Simulation summary

Task: estimate the r²SCAN result for MnCr2Se3S (space group Cm).
Answer: avg. Bader vol. (Mn) 11.9 Å³, avg. Bader vol. (Cr) 10.4 Å³, avg. Bader vol. (Se) 27.1 Å³ and avg. Bader vol. (S) 25.0 Å³